## Zr3N2 (zirconium nitride) (Immm)
DFT (r2SCAN) results
net magnetic moment: 0.00 μB/formula unit

## vanadium(III) fluoride (VF3) (Pm-3m)
DFT (PBEsol) results
net magnetic moment: 2.0 μB/formula unit

## Hf4Ta2C5 (R-3m)
r²SCAN+D4 results
net magnetic moment: 0.00 μB/formula unit

## MnVI4 (manganese vanadium iodide) (P2/m)
r²SCAN+U+rVV10 results
net magnetic moment: 0.00 μB/formula unit

## Ga2Al4O9 (gallium aluminum oxide) (P3c1)
hybrid DFT (HSE06) results
net magnetic moment: 0.00 μB/formula unit

## intermetallic HfVCr (Imma)
DFT (r2SCAN) results
net magnetic moment: 0.00 μB/formula unit

## CoTcCl5 (cobalt technetium chloride) (C2/m)
r²SCAN+U+rVV10 results
net magnetic moment: 0.00 μB/formula unit

## intermetallic CoPt7 (Fm-3m)
DFT (r2SCAN) results
net magnetic moment: 4.60 μB/formula unit

## C2 Mg1 Na2 O6 (R-3)
DFT (PBE) results
net magnetic moment: 0.00 μB/formula unit

## α-scandium oxyhydroxide
r²SCAN+rVV10 results
net magnetic moment: 0.00 μB/formula unit

## AgZn2AlSe4 (silver zinc aluminum selenide) (I-42m)
DFT (r2SCAN) results
net magnetic moment: 0.00 μB/formula unit

## InCuFe2Te4 (indium copper iron telluride) (I-42m)
DFT (r2SCAN) results
net magnetic moment: 0.00 μB/formula unit